Simulation summary

We ran HSE06 with spin–orbit coupling on the GaSb/Al₀.₈₇₅Ga₀.₁₂₅As₀.₃₁₂₅Sb₀.₆₈₇₅ heterojunction, pseudomorphic on GaSb(001) and found that its CBM of Al₀.₈₇₅Ga₀.₁₂₅As₀.₃₁₂₅Sb₀.₆₈₇₅ relative to GaSb is 0.260 eV, its VBM of GaSb relative to Al₀.₈₇₅Ga₀.₁₂₅As₀.₃₁₂₅Sb₀.₆₈₇₅ is 0.474 eV, its theoretical band gap Eg of GaSb is 0.589 eV and its theoretical band gap Eg of Al₀.₈₇₅Ga₀.₁₂₅As₀.₃₁₂₅Sb₀.₆₈₇₅ is 1.323 eV.
When the GaSb/In₀.₆₂₅Ga₀.₃₇₅As₀.₈₁₂₅Sb₀.₁₈₇₅ heterojunction, pseudomorphic on GaSb(001) is calculated with HSE06 with spin–orbit coupling, the CBM of In₀.₆₂₅Ga₀.₃₇₅As₀.₈₁₂₅Sb₀.₁₈₇₅ relative to GaSb is -0.797 eV, the VBM of GaSb relative to In₀.₆₂₅Ga₀.₃₇₅As₀.₈₁₂₅Sb₀.₁₈₇₅ is 0.331 eV, the theoretical band gap Eg of GaSb is 0.589 eV and the theoretical band gap Eg of In₀.₆₂₅Ga₀.₃₇₅As₀.₈₁₂₅Sb₀.₁₈₇₅ is 0.123 eV.
Experimentally, the interface of GaAs with Ga0.5Al0.5As has a valence band offset of 210 meV (in size, deduced from two-dimensional hole gas at modulation-doped heterojunction). When the GaAs/AlGaAs (Al content 50%) heterojunction, pseudomorphic on GaAs(110) is calculated with HSE06 with spin–orbit coupling, the CBM of Al₀.₅Ga₀.₅As relative to GaAs is 0.353 eV, the VBM of GaAs relative to Al₀.₅Ga₀.₅As is 0.285 eV, the theoretical band gap Eg of GaAs is 1.304 eV and the theoretical band gap Eg of Al₀.₅Ga₀.₅As is 1.943 eV.
When the β-(Al0.125Ga0.875)2O3/β-AlGaO3 heterojunction, pseudomorphic on β-(Al0.125Ga0.875)2O3(010) is calculated with a dielectric-dependent hybrid with spin–orbit coupling, the CBM of β-AlGaO3 relative to β-(Al0.125Ga0.875)2O3 is 0.840 eV, the theoretical band gap Eg of β-(Al0.125Ga0.875)2O3 is 5.31 eV and the theoretical band gap Eg of β-AlGaO₃ is 6.19 eV.
We ran HSE06 with spin–orbit coupling on AlAs0.6875Sb0.3125/GaAs on GaAs(001) and found that its CBM of GaAs relative to AlAs₀.₆₈₇₅Sb₀.₃₁₂₅ is -0.0322 eV, its VBM of AlAs₀.₆₈₇₅Sb₀.₃₁₂₅ relative to GaAs is 0.0473 eV, its theoretical band gap Eg of AlAs₀.₆₈₇₅Sb₀.₃₁₂₅ is 1.29 eV and its theoretical band gap Eg of GaAs is 1.30 eV.
We ran HSE06 with spin–orbit coupling on GaN/Al0.3125Ga0.6875N on Al0.5Ga0.5N(10−10) and found that its CBM of Al₀.₃₁₂₅Ga₀.₆₈₇₅N relative to GaN is 0.315 eV, its theoretical band gap Eg of GaN is 3.38 eV and its theoretical band gap Eg of Al₀.₃₁₂₅Ga₀.₆₈₇₅N is 3.97 eV.
When Zn0.875Mg0.125S0.6875Se0.25Te0.0625/Hg0.0625Zn0.9375S0.625Se0.25Te0.125 on GaAs(001) is calculated with HSE06 with spin–orbit coupling, the CBM of Hg₀.₀₆₂₅Zn₀.₉₃₇₅S₀.₆₂₅Se₀.₂₅Te₀.₁₂₅ relative to Zn₀.₈₇₅Mg₀.₁₂₅S₀.₆₈₇₅Se₀.₂₅Te₀.₀₆₂₅ is -0.177 eV, the VBM of Zn₀.₈₇₅Mg₀.₁₂₅S₀.₆₈₇₅Se₀.₂₅Te₀.₀₆₂₅ relative to Hg₀.₀₆₂₅Zn₀.₉₃₇₅S₀.₆₂₅Se₀.₂₅Te₀.₁₂₅ is -0.285 eV, the theoretical band gap Eg of Zn₀.₈₇₅Mg₀.₁₂₅S₀.₆₈₇₅Se₀.₂₅Te₀.₀₆₂₅ is 2.627 eV and the theoretical band gap Eg of Hg₀.₀₆₂₅Zn₀.₉₃₇₅S₀.₆₂₅Se₀.₂₅Te₀.₁₂₅ is 2.165 eV.
We ran HSE06 with spin–orbit coupling on the GaSb/In₀.₆₂₅Al₀.₃₇₅As₀.₃₁₂₅Sb₀.₆₈₇₅ heterojunction, pseudomorphic on GaSb(001) and found that its CBM of In₀.₆₂₅Al₀.₃₇₅As₀.₃₁₂₅Sb₀.₆₈₇₅ relative to GaSb is -0.103 eV, its VBM of GaSb relative to In₀.₆₂₅Al₀.₃₇₅As₀.₃₁₂₅Sb₀.₆₈₇₅ is 0.208 eV, its theoretical band gap Eg of GaSb is 0.589 eV and its theoretical band gap Eg of In₀.₆₂₅Al₀.₃₇₅As₀.₃₁₂₅Sb₀.₆₈₇₅ is 0.694 eV.
We ran HSE06 with spin–orbit coupling on GaAs0.6875Sb0.3125/AlAs0.6875Sb0.3125 on AlAs0.75Sb0.25(001) and found that its CBM of AlAs₀.₆₈₇₅Sb₀.₃₁₂₅ relative to GaAs₀.₆₈₇₅Sb₀.₃₁₂₅ is 0.299 eV, its VBM of GaAs₀.₆₈₇₅Sb₀.₃₁₂₅ relative to AlAs₀.₆₈₇₅Sb₀.₃₁₂₅ is 0.439 eV, its theoretical band gap Eg of GaAs₀.₆₈₇₅Sb₀.₃₁₂₅ is 0.821 eV and its theoretical band gap Eg of AlAs₀.₆₈₇₅Sb₀.₃₁₂₅ is 1.56 eV.
When the Al₀.₆₈₇₅Ga₀.₃₁₂₅P₀.₈₁₂₅Sb₀.₁₈₇₅/Zn₀.₇₅Cd₀.₂₅S₀.₆₂₅Se₀.₃₇₅ heterojunction, pseudomorphic on Ge(110) is calculated with HSE06 with spin–orbit coupling (remark: this method failed a lab check: barrier for electrons), the CBM of Zn₀.₇₅Cd₀.₂₅S₀.₆₂₅Se₀.₃₇₅ relative to Al₀.₆₈₇₅Ga₀.₃₁₂₅P₀.₈₁₂₅Sb₀.₁₈₇₅ is -0.258 eV.
When the Si/SiGe (Ge content 31.25%) heterojunction, pseudomorphic on Si(001) is calculated with HSE06 with spin–orbit coupling, the CBM of Si₀.₆₈₇₅Ge₀.₃₁₂₅ relative to Si is 0.099 eV, the VBM of Si relative to Si₀.₆₈₇₅Ge₀.₃₁₂₅ is -0.326 eV, the theoretical band gap Eg of Si is 1.123 eV and the theoretical band gap Eg of Si₀.₆₈₇₅Ge₀.₃₁₂₅ is 0.896 eV.
We ran HSE06 with spin–orbit coupling on the ZnTe/CdSTe (Te content 37.5%) heterojunction, pseudomorphic on GaSb(001) and found that its CBM of CdS₀.₆₂₅Te₀.₃₇₅ relative to ZnTe is -1.146 eV, its VBM of ZnTe relative to CdS₀.₆₂₅Te₀.₃₇₅ is 0.485 eV, its theoretical band gap Eg of ZnTe is 1.959 eV and its theoretical band gap Eg of CdS₀.₆₂₅Te₀.₃₇₅ is 1.297 eV.
We ran HSE06 with spin–orbit coupling on Al0.1875Ga0.8125N/In0.0625Al0.9375N on Al0.1875Ga0.8125N(0001) and found that its CBM of In₀.₀₆₂₅Al₀.₉₃₇₅N relative to Al₀.₁₈₇₅Ga₀.₈₁₂₅N is 0.744 eV, its theoretical band gap Eg of Al₀.₁₈₇₅Ga₀.₈₁₂₅N is 3.60 eV and its theoretical band gap Eg of In₀.₀₆₂₅Al₀.₉₃₇₅N is 4.81 eV.
When the InGaP (In content 31.25%)/AlGaAs (Al content 18.75%) heterojunction, pseudomorphic on GaAs(001) is calculated with HSE06 with spin–orbit coupling, the CBM of Al₀.₁₈₇₅Ga₀.₈₁₂₅As relative to In₀.₃₁₂₅Ga₀.₆₈₇₅P is -0.132 eV, the VBM of In₀.₃₁₂₅Ga₀.₆₈₇₅P relative to Al₀.₁₈₇₅Ga₀.₈₁₂₅As is -0.294 eV, the theoretical band gap Eg of In₀.₃₁₂₅Ga₀.₆₈₇₅P is 1.960 eV and the theoretical band gap Eg of Al₀.₁₈₇₅Ga₀.₈₁₂₅As is 1.534 eV.
When the InAs/AlPSb (Sb content 87.5%) heterojunction, pseudomorphic on Al₀.₈₁₂₅Ga₀.₁₈₇₅Sb(001) is calculated with HSE06 with spin–orbit coupling, the CBM of AlP₀.₁₂₅Sb₀.₈₇₅ relative to InAs is 1.254 eV, the VBM of InAs relative to AlP₀.₁₂₅Sb₀.₈₇₅ is -0.118 eV, the theoretical band gap Eg of InAs is 0.193 eV and the theoretical band gap Eg of AlP₀.₁₂₅Sb₀.₈₇₅ is 1.329 eV.
We ran HSE06 with spin–orbit coupling on Al0.8125Ga0.1875As/Al0.625Ga0.375As on GaAs(110) and found that its CBM of Al₀.₆₂₅Ga₀.₃₇₅As relative to Al₀.₈₁₂₅Ga₀.₁₈₇₅As is 0.100 eV, its VBM of Al₀.₈₁₂₅Ga₀.₁₈₇₅As relative to Al₀.₆₂₅Ga₀.₃₇₅As is -0.110 eV, its theoretical band gap Eg of Al₀.₈₁₂₅Ga₀.₁₈₇₅As is 1.961 eV and its theoretical band gap Eg of Al₀.₆₂₅Ga₀.₃₇₅As is 1.952 eV.